Simulation summary

PBE+D3(BJ) predicts that InP (R-3m) has a unit cell volume (hexagonal axes, Z = 6) of 311.1 Å³. PBEsol predicts that LiGe2P3 (Cc) has a cell volume V (Z = 4) of 485.6 Å³ and a volume per atom of 20.23 Å³.